DFT (r2SCAN) predicts that MnPt$_{4}$CoNi$_{3}$ (space group Imm2) (+1% biaxial strain in the (001) plane) has a calculated band gap of 0.0 eV.